DFT results

Compound	Symmetry	Case	Functional	Remark	Computed smallest direct gap [eV]
CsIBr6	P-1	started as P-1	DFT-HSE06	doubtful: it relaxed to a cell whose proportions differ from the given one's by over 8%	3.125